First-principles data

At the rSCAN level, SnTiH$_6$ (Fm-3m) shows a DOS within ~0.2 eV of E$_F$ of 0.784 states/eV per atom, a spin polarisation near the Fermi level of 98.70 % and a largest atomic spin magnetic moment of 1.298 Bohr magnetons.
According to r2SCAN meta-GGA, V$_2$MoCoIr$_2$Si$_3$ (Amm2) has a DOS within ~0.2 eV of E$_F$ of 0.415 states/eV per atom, a spin polarisation near the Fermi level of -9.35 % and a largest atomic spin magnetic moment of 1.569 Bohr magnetons.